Crystal, Space group, Case, Method, Remark, Result
V2P3O12, P-1, -, r2SCAN+U, -, avg. Bader vol. (V) 6.4 Å^3; avg. Bader vol. (P) 2.8 Å^3; avg. Bader vol. (O) 15.5 Å^3
(111)-oriented cupric triflate surface, P-1, "CS termination above OF, from the bulk band edges", r2SCAN+rVV10, -, surface IP 6.69 eV
BeSiS3, P42/mcm, -, DFT-r2SCAN, -, cell volume per atom 18.6 A^3/atom
rhombohedral molybdenum diboride, -, -, DFT-r2SCAN, -, average Mo Bader charge 0.97 e; average B Bader charge -0.48 e
MnScAsO, P4/nmm, -, DFT-r2SCAN, without LO-TO splitting, highest phonon wavenumber at q = 0 (without LO–TO splitting) 514 cm^-1
TaPbRbO4, P2_1/m, -, r2SCAN shifted to the HSE06 gap, -, RI (long-wavelength limit) 1.79; high-frequency dielectric constant ε∞ 3.22; 589 nm refractive index 1.83; birefringence in the long-wavelength limit 0.061; birefringence at 589 nm 0.069; Abbe coefficient 30
URbH2Br8, P-1, -, r2SCAN+rVV10, -, cell volume per atom 33.2 A^3/atom
RhPdZn2, Fm-3m, -, DFT-r2SCAN, -, real relative permittivity (n² − k²) at 633 nm -0.62; imaginary permittivity ε″ at 633 nm 18